Simulation summary

Crystal  Space group  Functional  Result
La2NiGaC  P4/mmm, #123  r2SCAN+rVV10  unit cell volume 105.6 Å³; number of formula units Z 1
CeSn  Pm-3m, #221  PBEsol  unit cell volume 54.54 Å³; number of formula units Z 1
Ta2Mo2CN  P-3m1  r2SCAN+SOC  cell volume (6 atoms) 78.33 Å³
V4Si3Ge  R3, #146  MS-PBEl  conventional cell volume (hexagonal axes) 322.2 Å³; number of formula units Z 3